Simulation summary

compound, space group, theory, result
RbBaGaF6, P-31c, DFT-r2SCAN, unit cell volume 308.0 Å³; number of atoms in the cell 18
Y2Cu5Zn12, R-3m, DFT-r2SCAN, unit-cell volume (hexagonal axes) 841.9 Å³; number of atoms in the cell 57; volume per atom 14.77 Å³
Zr3Te, I-4, DFT-PBEsol, volume of the conventional unit cell 709.4 Å³; number of formula units Z 8
Pd2Al, Pnma, DFT-r2SCAN, volume of the unit cell (12 atoms) 172.1 Å³
Na2RhCuH6, P-3m1, DFT-r2SCAN, conventional cell volume (10 atoms) 111.4 Å³
In3AlN4, Pm, DFT-PBEsol, cell volume 112.7 Å³; number of formula units Z 1
Na2TaNbO6, R3, DFT-r2SCAN, volume of the conventional unit cell (hexagonal axes) 384.3 Å³; number of formula units Z 3; volume per atom 12.81 Å³
LaBiO3, R3c, DFT-HSE06, "volume of the conventional unit cell (hexagonal axes, Z = 6) 536.1 Å³"
Na2CdO2, P-1, DFT-r2SCAN, unit cell volume 281.4 Å³; number of formula units Z 4
orthorhombic SrCuO2, -, PET-OMAD-S (machine-learned potential), unit cell volume (16 atoms) 224.5 Å³
NbV2SnO8, Immm, DFT-r2SCAN, unit cell volume (24 atoms) 263.7 Å³; volume per atom 10.99 Å³
CeCoF6, R-3m, r²SCAN+U, "unit-cell volume (hexagonal axes, 24 atoms) 441.1 Å³"